Computed values

With DFT (r2SCAN), we obtain for cesium rubidium gold fluoride (Cs2RbAuF6) [Fm-3m] a main component Vzz of the EFG tensor at Cs of 0.00 ×10²¹ V/m², a main component Vzz of the EFG tensor at Rb of 0.018 ×10²¹ V/m², an asymmetry parameter of the electric field gradient at Rb of 0.00, a magnitude of e²qQ/h at the Rb site of 0.059 MHz, a highest pure quadrupole resonance frequency of rubidium of 0.030 MHz and a main component Vzz of the EFG tensor at Au of 0.00 ×10²¹ V/m².